Calculated properties

r2SCAN+rVV10 shifted to the HSE06 gap gives Li(NH₃)Cl (space group Cmc2₁, orthorhombic) a long-wavelength limit of the optical refractive index n_∞ of 1.55, an ion-clamped dielectric constant of 2.41, a refractive index n (λ = 589 nm) of 1.57, a double refraction at long wavelengths of 0.018, a birefringence at 589 nm of 0.019 and an Abbe coefficient of 56.